| Crystal | Space group | Method | Electronic dielectric constant | Ionic contribution to the dielectric constant | Refr. index | Birefringence δ | Reflectance in the transparent region below the gap | Optical polarizability [Å³ per formula unit] |
|---|---|---|---|---|---|---|---|---|
| LaTeCl | P4/nmm | r2SCAN and r2SCAN+rVV10 | 7.50 | 9.03 | 2.74 | 0.236 | 0.216 | 13.9 |